Computed values

Task: estimate the r²SCAN result for H13Th2Ti4 (space group R3, rhombohedral).
Answer: cell volume (hexagonal axes, Z = 3) 490.8 Å³

Q: What does r²SCAN give for Co8Si (space group I4/mmm, tetragonal)?
A: The cell volume (18 atoms) is 195.3 Å³ and the volume per atom is 10.85 Å³.

Task: estimate the r²SCAN+D3(BJ) result for Cu2Se3 (space group R-3m, rhombohedral).
Answer: cell volume (hexagonal axes) 260.3 Å³, number of formula units Z 3 and volume per atom 17.35 Å³

Task: estimate the PET-OMAD-S+D3(BJ) (machine-learned potential) result for AsI3 (space group R-3, rhombohedral).
Answer: cell volume (hexagonal axes, Z = 6) 785.3 Å³

Task: estimate the PBE+D3(BJ) result for S2Se2SiSn (space group P2/m, monoclinic).
Answer: cell volume 132.5 Å³, number of formula units Z 1 and volume per atom 22.09 Å³

Task: estimate the r²SCAN+rVV10 result for F6GaK3 (space group Fm-3m, cubic).
Answer: cell volume 645.6 Å³ and number of formula units Z 4

Task: estimate the PET-OMAD-S (machine-learned potential) result for GeSc2SeTe3 (space group Imm2).
Answer: cell volume (14 atoms) 376.1 Å³ and volume per atom 26.86 Å³

Task: estimate the PET-OMat-S (machine-learned potential) result for Sb4AlP5 (space group I-4m2).
Answer: cell volume 537.1 Å³ and number of atoms in the cell 20

Q: What does r²SCAN give for Ruddlesden-Popper Al2La2O7Sr (space group I4/mmm, tetragonal)?
A: The cell volume (Z = 2) is 289.7 Å³ and the volume per atom is 12.07 Å³.

Q: What does r²SCAN give for InNb14W (space group P4/mmm, tetragonal)?
A: The cell volume is 289.3 Å³ and the number of atoms in the cell is 16.

Task: estimate the HSE06 result for BrCl3Fr3Rb (space group Amm2, orthorhombic).
Answer: cell volume 726.4 Å³ and number of formula units Z 2

Task: estimate the LDA result for Ag2HfZr (space group Cmm2, orthorhombic).
Answer: cell volume (8 atoms) 147.1 Å³

Task: estimate the r²SCAN result for GaMg4NbRh4 (space group Amm2, orthorhombic).
Answer: cell volume (20 atoms) 314.2 Å³ and volume per atom 15.71 Å³

Task: estimate the MACE-MPA-0+D3(BJ) (machine-learned potential) result for Ca2HgO2I2 (space group C2/m).
Answer: cell volume 326.4 Å³ and number of atoms in the cell 14

Task: estimate the PBEsol result for Al5Pt2Ti (space group P2/m, monoclinic).
Answer: cell volume (8 atoms) 119.9 Å³ and volume per atom 14.99 Å³

Q: What does PBEsol give for Ba2CuGe2Zn (space group P-6m2, hexagonal)?
A: The cell volume is 155.1 Å³ and the number of atoms in the cell is 6.